DFT-LDA run on Co₃IrSi₄ [R3, #146] (remark: doubtful: it includes the strain energy of another functional's geometry) finished: formation energy = -0.71 eV per atom
r²SCAN+U run on F₆FeMn [P1̄, #2] finished: formation energy = -2.68 eV per atom
r²SCAN + SOC run on AlMgY [P6̄2m, #189] (remark: The undoped crystal's own electrons and holes change the coefficient by 10 μV/K or more up to 10²¹ per cm³ at 300 K, up to 10²¹ at 600 K and up to 10²¹ at 900 K, and the second set's often at heavier doping and lower temperature too. Those values, of which some even have their sign reversed, hang on the overlap, and on giving electrons and holes the same relaxation time. r2SCAN can close a real gap. HSE06 gives these bands no gap) finished: undoped conductivity over relaxation time (a, 300 K) = 42 ×10¹⁸ per Ω m s, undoped conductivity over relaxation time (a, 600 K) = 46 ×10¹⁸ per Ω m s, undoped conductivity over relaxation time (a, 900 K) = 54 ×10¹⁸ per Ω m s, undoped conductivity over relaxation time (c, 300 K) = 110 ×10¹⁸ per Ω m s, undoped conductivity over relaxation time (c, 600 K) = 110 ×10¹⁸ per Ω m s, undoped conductivity over relaxation time (c, 900 K) = 110 ×10¹⁸ per Ω m s
HSE06 hybrid DFT run on Cu₂S₄SiZn [Pmn2₁, #31], V_S⁰ center, S-rich growth conditions finished: formation energy = 3.01 eV
r2SCAN meta-GGA run on Al₃BaZn₃ [P2₁/m, #11] finished: interband ε2 (0.5 eV) = 105, interband ε2 (0.75 eV) = 63, interband ε2 (1 eV) = 44, interband ε2 (1.25 eV) = 40, interband ε2 (1.5 eV) = 37, interband ε2 (2 eV) = 29
r2SCAN meta-GGA run on F₅In₃O₂ [Pnma, #62] finished: elastic constant (C44) = 35.4 GPa, elastic constant (C55) = 75.2 GPa, elastic constant (C66) = 49.9 GPa
PET-OMat-S+D3(BJ) (machine-learned potential) run on HfS₆SnTi [R3, #146], 2D sheet, layer number N = 1 finished: cleavage energy = 0.39 J/m²
HSE06 hybrid DFT run on non-crystalline Si₁₉.₈Al₁₈.₃O₅₂.₁N₉.₉ (remark: a learned potential made the glass) finished: calculated gap with tail states = 4.803 eV
GGA-PBEsol run on CuIn2PSe2 [I-4m2] (remark: without LO-TO splitting) finished: highest zone-center phonon = 310 cm⁻¹
r2SCAN meta-GGA run on Ag₆F₁₂Sn [R3̄, #148], Mössbauer signal from 119Sn nuclei finished: isomer shift against CaSnO3 or SnO2 (Sn) = -0.21 mm/s, quadrupole splitting (Sn) = -0.16 mm/s, field gradient Vzz (Sn) = 1.88 ×10²¹ V/m², field gradient's asymmetry (Sn) = 0.00
HSE06 hybrid DFT run on Sc3HfAg4 [I4/mmm], I4/mmm order with 42% unlike pairs (remark: doubtful: it includes the strain energy of another functional's geometry) finished: formation energy = -0.17 eV per atom
r2SCAN meta-GGA run on CaBi2F8 [I4/mmm], (101) surface, 10.0 Å film finished: surface electron affinity = 3.23 eV